{"formula": "tetragonal LaTaSn", "sg": "P4/nmm", "xc": "r²SCAN", "bare conduction-electron plasma energy Ep [eV]": 3.14, "lowest of the three principal unscreened plasma energies [eV]": 1.57, "lowest plasmon energy ħω_pl [eV]": 14.35, "solar absorptivity of the opaque material [%]": 51, "VLT (10 nm film) [%]": 23, "spectral width of the hyperbolic regime [eV]": 0.00}
{"formula": "PrPdP", "sg": "P63/mmc", "case": "electrons", "xc": "r²SCAN+SOC", "remark": "The undoped crystal's own electrons and holes change the coefficient by 10 μV/K or more up to 10²¹ per cm³ at 300 K, up to 10²¹ at 600 K and up to 10²¹ at 900 K, and the second set's often at heavier doping and lower temperature too. Those values hang on the overlap, and on giving electrons and holes the same relaxation time. r2SCAN can close a real gap. In the DFT code and without spin-orbit coupling, HSE06 gives these bands no gap", "Seebeck coefficient at 900 K and a carrier concentration of 1e+18 cm⁻³ [uV/K]": -14, "Seebeck coefficient at 900 K and a carrier concentration of 1e+19 cm⁻³ [uV/K]": -14, "Seebeck coefficient at 900 K and a carrier concentration of 1e+20 cm⁻³ [uV/K]": -14, "Seebeck coefficient at 900 K and a carrier concentration of 1e+21 cm⁻³ [uV/K]": -18}
{"formula": "Hf2AlC MAX phase(10-10) surface", "xc": "GGA-PBEsol", "work function [eV]": 3.9}
{"formula": "monoclinic LiMn2(PO4)2", "sg": "P21", "xc": "HSE", "size of the largest magnetic moment inside any manganese atomic sphere [Bohr magnetons]": 4.14}
{"formula": "orthorhombic La2PtAg3", "sg": "Pmm2", "xc": "r²SCAN", "volume-normalised absorption cross-section of a small spherical particle in water over 400–700 nm [μm²/μm³]": 25, "volume-normalised absorption cross-section of a small spherical particle in water over 700–1350 nm [μm²/μm³]": 5.9}
{"formula": "rhombohedral Ba3SrBiO6(10-11) surface", "sg": "R-3", "case": "a half-occupied layer of Bi termination above O and BaO, from the bulk band edges", "xc": "r²SCAN", "surface electron affinity (EA) [eV]": 2.2}
{"formula": "orthorhombic AgK2S4Sb", "sg": "Pnn2", "case": "Sm on the Ag site", "xc": "DD-RSH-CAM", "remark": "4f levels left out", "(0/2+) CTL above the VBM [eV]": 1.62, "(0/2+) CTL below the CBM [eV]": 1.48}
{"formula": "tetragonal VNiRhGa", "sg": "I-4m2", "xc": "r²SCAN", "magnetization M [Bohr magnetons per atom]": 0.3}
{"formula": "hexagonal GaTi4N3", "sg": "P63/mmc", "xc": "r²SCAN", "bare plasma frequency ωpl [eV]": 1.76, "square root of the mean-square Fermi velocity [×10⁵ m/s]": 2.88, "resistivity–mean free path product (ρλ) [×10⁻¹⁶ Ω m²]": 49.5, "ħω_p,min [eV]": 1.72, "Drude plasma energy (maximum over directions) [eV]": 1.82, "best-axis ρλ [×10⁻¹⁶ Ω m²]": 47.0}
{"formula": "monoclinic Li2Th(AsO4)2", "sg": "P21/c", "xc": "r²SCAN", "E(VB) − E(VB−1) [eV]": 0.00}
{"formula": "Pt2InBi", "sg": "P-6m2", "xc": "r²SCAN", "E_f [eV per atom]": -0.5}
{"formula": "ScCuZn2", "sg": "F-43m", "xc": "r²SCAN", "calculated Eg [eV]": 0.0}
{"formula": "Y2Ni6B", "sg": "Fm-3m", "xc": "MACE-MPA-0 (machine-learned potential)", "E_f [eV per atom]": -0.4}
{"formula": "AgPdPt2O6", "sg": "Cmmm", "xc": "r²SCAN", "mean Bader charge on silver atoms [e]": 0.95, "mean Bader charge on palladium atoms [e]": 0.99, "mean Bader charge on platinum atoms [e]": 1.65, "mean Bader charge on oxygen atoms [e]": -0.87}
{"formula": "tetragonal MgCdS2", "sg": "I-42d", "xc": "r²SCAN+SOC", "r2SCAN-calculated gap including spin-orbit effects [eV]": 2.70}
{"formula": "cubic TeF6", "sg": "Im-3m", "case": "at 6 GPa", "xc": "HSE06+D3", "remark": "without LO-TO splitting", "ω_max(Γ) [cm^-1]": 762}